DFT results

Ti2SiCrC4 in P3m1 by TPSS (remark: doubtful: the run may have ended in a false, metastable or unconverged electronic or spin state) → magnetic moment per formula unit 0.00 μB
orthorhombic MnCr$_{4}$Ir$_{4}$ in Imm2, orthorhombic by PBEsol (remark: not the ground state) → total spin moment per formula unit 1.06 μB